Q: What does r2SCAN meta-GGA give for MgIrPt6 (Fm-3m)?
A: The formation energy is -0.32 eV/atom.

Q: What does r2SCAN meta-GGA give for Li$_2$CaTiO$_4$ (Pmn2$_1$, #31)?
A: The calculated smallest valence-to-conduction band separation at the same k-point is 5.36 eV.

Q: What does PET-OMAD-S (machine-learned potential) give for hcp Tc?
A: The Hill shear modulus is 103.5 GPa, the aggregate Young's modulus Y (VRH) is 275.9 GPa, the stiffness matrix element C11 is 396.9 GPa, the stiffness matrix element C12 is 230.8 GPa, the stiffness matrix element C13 is 191.3 GPa and the stiffness matrix element C33 is 464.2 GPa.
When it is measured, the shear modulus is 123 GPa (hcp, polycrystal, 298 K) and the Young's modulus is 328 GPa (hcp, polycrystal, 78 K).

Task: estimate the r2SCAN meta-GGA result for SrTiN$_2$ (P4/nmm, #129).
Answer: ion-clamped dielectric constant (r²SCAN) 7.27

Task: estimate the r2SCAN meta-GGA result for Hf5Al4 (P63/mcm) (remark: the magnetic order is undecided).
Answer: total magnetic moment per atom 0.00 μB per atom

Task: estimate the DFT (PBEsol) result for Ti6CN5 (P2/m).
Answer: unit-cell parameter a 5.171 Å, length of lattice vector b 2.981 Å, c-axis length 7.309 Å and β angle of the conventional unit cell 90.03 degrees

Q: What does r²SCAN+U give for TlCdCrF$_5$ (Pmmm, #47)?
A: The total magnetic moment per atom is 0.00 μB per atom.

Task: estimate the PET-OMAD-S (machine-learned potential) result for AlBN$_2$ (P$\bar{4}$m2, #115).
Answer: Hill shear modulus 165.2 GPa, aggregate Young's modulus Y (VRH) 409.5 GPa, highest Γ-point phonon frequency of the simulation cell 919.7 cm-1, Poisson's ratio (Voigt–Reuss–Hill average) 0.239, polycrystalline longitudinal elastic wave velocity v$_l$ 11.93 km s⁻¹ and transverse acoustic velocity v$_T$ in polycrystalline form 6.984 km s⁻¹

Q: What does DFT (PBEsol) give for MgZnSe2 (R-3m)?
A: The softest optical mode frequency at q = 0 (negative if unstable) is 56.35 cm-1.

Q: What does r2SCAN meta-GGA give for a ThPa$_9$(001) slab (P4/nmm, #129)?
A: The vacuum work function is 2.98 eV.

Task: estimate the DFT (PBE) result for B1 LiCl (under 5 GPa pressure).
Answer: B$_0$ 52 GPa
Measurements on LiCl (rocksalt, Fm-3m) at ambient pressure find a bulk modulus of 29.8 GPa (293 K).

Task: estimate the G0W0 with the Bethe-Salpeter equation (from r²SCAN) result for BaB$_4$O$_7$ (C2, #5).
Answer: lowest direct exciton energy (G0W0+BSE) 9.12 eV and calculated binding energy of the exciton associated with the optical gap 0.95 eV